DFT results

Compound  Space group  Method  Result  experimental value
SrHI  P4/nmm  r²SCAN+rVV10  density ρ 4.61 g/cm³; E_coh 3.30 eV per atom  density 4.43 g/cm³ (PbClF type, 298 K)
Rb₇Br₉  P2/m  r²SCAN+rVV10  density ρ 3.38 g/cm³; decomposition energy ΔE_d (compound minus competing phases) 18 meV/atom; E_coh 2.93 eV per atom  -
Ir₃ZrB₄  P6₃/m  DFT-PBE  density ρ 13.30 g/cm³; decomposition energy ΔE_d (compound minus competing phases) 0 meV/atom; E_coh 7.18 eV per atom; density of states at the Fermi level 0.34 per eV per atom  -
RuCo₂CaB₂  Cmmm  DFT (r2SCAN)  density ρ 6.74 g/cm³; E_coh 5.27 eV per atom; density of states at the Fermi level 0.64 per eV per atom  -